Simulation summary

According to MACE-MPA-0 (machine-learned potential), CrHf [P-6m2] has a unit cell volume of 35.28 Å³, a number of atoms in the cell of 2 and a volume per atom of 17.64 Å³.
According to DFT (PBE), ordered InSb0.75As0.25 [P-43m] has a unit-cell volume of 278.1 Å³ and a number of atoms in the cell of 8.
According to DFT (r2SCAN), PbTl2HgCl4 [C2/m] has a volume of the conventional unit cell (Z = 2) of 497.8 Å³.
At the r²SCAN+rVV10 level, CuIn2Se3I [Cm] shows a unit cell volume of 396.2 Å³ and a number of formula units Z of 2.
At the PET-OMat-S (machine-learned potential) level, Al2NP [R3m] shows a unit cell volume (hexagonal axes, 12 atoms) of 182.5 Å³.
According to DFT (r2SCAN), SrP2Se6 [C2/m] has a unit cell volume of 542.5 Å³, a number of formula units Z of 2 and a volume per atom of 30.14 Å³.
At the DFT (r2SCAN) level, ScW2B4 [Immm] shows a volume of the unit cell (Z = 2) of 139.8 Å³ and a volume per atom of 9.985 Å³.
At the BEEF-vdW level, V3Cr7W2 [Immm] shows a cell volume (24 atoms) of 307.2 Å³ and a volume per atom of 12.80 Å³.
At the optB88-vdW level, NiCuIn [F-43m] shows a unit cell volume (12 atoms) of 199.6 Å³.
At the DFT (PBEsol) level, CaCu5-type LaCu5 [P6/mmm] shows a unit cell volume of 91.20 Å³, a number of formula units Z of 1 and a volume per atom of 15.20 Å³.
According to DFT (r2SCAN), Zr6P2O [C2/m] has a volume of the conventional unit cell (Z = 2) of 319.9 Å³.
According to DFT (PBEsol), AlGa4AsSb4 [Cm] has a conventional cell volume of 547.7 Å³ and a number of formula units Z of 2.